rhombohedral Ac-Fe-Ni compound AcFeNi2 in R-3m (double counting: fixed, bands: r2scan, kelvin: 600) was studied in r2SCAN+DMFT at 600 K with a fixed double counting, paramagnetic, where its PM-state E_gap (DMFT) equals 0.0 eV, its largest PM-state long-lived site magnetic moment along one axis calculated with DMFT equals 2.04 μ_B and its largest equal-time local moment ⟨m_z²⟩^(1/2) from dynamical mean-field theory (DMFT) equals 2.42 μ_B. A Sb antisite on the Sc site in rhombohedral ScSb3Te6 in R-3m (in the growth limit that most favours this defect) was studied in r2SCAN+rVV10 with HSE06 band edges (remark: further charges may be stable; Its formation energy is below zero at every Fermi level, so either the crystal takes up this defect in bulk, or a competing phase that would limit it isn't listed), where its formation energy for EF in the middle of the band gap equals -0.23 eV. orthorhombic Mg2CdTeSe2 in Cmc2_1 was studied in DFT-r2SCAN, where its refractive index for light polarized along the a axis equals 2.266, its refractive index for polarisation parallel to the b-axis equals 2.260 and its refractive index nc (E ∥ c) equals 2.288. Ni3V2O8 in Cmce was studied in LAK, where its E_f equals -2.13 eV atom⁻¹. Within r2SCAN+rVV10, the (01-12) surface of NaZr2AsTe2 in R-3m (ending in Te over Zr) is found to have an outward shift δz of outer Te atoms with respect to mid-slab of 0.21 Å. orthorhombic Ir-Cu-Zn compound Ir2Cu3Zn3 in Pmmm was studied in DFT-r2SCAN, where its shear elastic modulus equals 54.1 GPa, its elastic modulus equals 148 GPa, its Poisson's ratio equals 0.37, its density equals 12.4 g/cm^3, its modulus of hydrostatic compression equals 189 GPa and its universal anisotropy factor AU equals 10. PbAuF4 in P-1 was studied in r2SCAN+rVV10, where its energy separation between the two highest valence bands equals 0.17 eV. triclinic C28H24O4S4 in P-1 was studied in r2SCAN+rVV10 shifted to the HSE06 gap, where its RI at 589 nm (vibration direction 13° from b) equals 1.72, its refractive index for 589 nm light polarised at an angle of 39° to the a-axis equals 1.93 and its n(589 nm) at 21° from c equals 2.08. Substitutional F on the O site in monoclinic zinc molybdenum oxide (ZnMo2O7) in P2_1 (at (0.25, 0.79, 0.41), Wyckoff 2a) was studied in DFT-HSE06, where its donor level (+1/0) above Ev equals 3.43 eV and its donor level (+1/0) below Ec equals 1.43 eV. Within DFT-r2SCAN, LaNbSn3 in P63/mmc is found to have a DOS at the Fermi level (SOC included) of 0.33 per eV per atom. Within DFT-r2SCAN, a (100)-oriented surface of tetragonal titanium molybdenum silicide (TiMo5Si2) in P-4m2 (a half-occupied layer of Mo termination above TiMoSi and, on the other side, a half-occupied layer of Mo termination above Mo2Si) is found to have a surface energy averaged over both terminations of 2.85 J m-2 and an average tensile surface stress (τ11 + τ22)/2 of 2.3 N/m. Within DFT-r2SCAN, CdSeO3 in Pnma (at 600 K) is found to have a phonon thermal conductivity along the a axis of 1.7 W m-1 K-1, a lattice thermal conductivity κl in the b direction of 2.1 W m-1 K-1 and a κL,c of 2.3 W m-1 K-1. tetragonal BaPtCm2O5 in P4/mbm was studied in r2SCAN shifted to the HSE06 gap, where its threshold energy for direct absorption of 1 per micrometer equals 3.95 eV, its calculated absorption onset relative to the band gap equals 0.02 eV, its threshold energy for direct absorption of 10 per micrometer equals 4.11 eV, its absorption coefficient at 589 nm from direct transitions equals 0.00 per μm and its ideal solar conversion efficiency of a 0.5 micron thick PV cell without phonon-assisted absorption equals 0.0 %. Within DFT-r2SCAN, tetragonal Zr-Pd-Au compound ZrPd6Au2 in P4_2/mnm is found to have a volume of 16.0 A^3/atom. hexagonal copper zinc arsenide (CuZnAs) in P6_3mc was studied in DFT-HSE06, where its calculated Eg^dir equals 0.22 eV, its calculated Eg (with SOC) equals 0.08 eV and its calculated Eg^dir (with SOC) equals 0.16 eV. Within r2SCAN+rVV10, trigonal Mg-Ni-Bi compound MgNi2Bi in P-3 is found to have a volume of 17.5 A^3/atom. monoclinic MnP2O6 in C2/c was studied in r2SCAN+U, where its me* equals 0.51 m_e. diamond-cubic Ge in Fd-3m was studied in DFT-r2SCAN, where its mean phonon thermal conductivity κph at a temperature of 300 K equals 61.45 W m-1 K-1 and its isotopically pure lattice thermal conductivity κ_pure at 300 K, averaged over x, y and z equals 69.69 W m-1 K-1. Experiment gives Ge (Fd-3m) a thermal conductivity of 59 W/(m K) (300 K). Cr(NH3)4(OH)Cl2·2H2O in P-1 was studied in r2SCAN+U+rVV10, where its dNN(H–O) equals 0.97 Å, its dNN(N–H) equals 1.02 Å, its dNN(Cr–O) equals 1.98 Å and its dNN(H–Cl) equals 2.19 Å. monoclinic Sr-La-Pt compound SrLaPt2 in P2_1/m was studied in DFT-r2SCAN, where its free-carrier plasma energy without interband screening equals 3.62 eV, its lowest bare plasma energy over all polarisations equals 3.35 eV, its lowest volume plasmon energy Ep equals 10.56 eV, its solar-weighted absorptance of an optically thick sample equals 52 %, its fraction of daylight transmitted by a 10-nm-thick film equals 27 % and its width of the hyperbolic frequency range equals 0.00 eV. monoclinic InAl2NSb2 in Cm was studied in DFT (LDA), where its density of states within about 0.2 eV of the Fermi energy equals 0.219 states/eV per atom. cubic IrAsTe in P2_13 was studied in DFT-r2SCAN, where its one-dimensional r.m.s. amplitude of vibration of iridium atoms at 0 K equals 0.026 Å, its one-dimensional r.m.s. amplitude of vibration of arsenic atoms at 0 K equals 0.034 Å and its one-dimensional r.m.s. amplitude of vibration of tellurium atoms at 0 K equals 0.030 Å. tetragonal Cr-Cu compound CrCu8 in I4/mmm was studied in DFT-r2SCAN, where its volume equals 11.9 A^3/atom. Within DFT-r2SCAN, a (110)-oriented surface of tetragonal silver zinc gallium telluride (AgZn2GaTe4) in I-42m is found to have a γ_surf of 0.30 J m-2.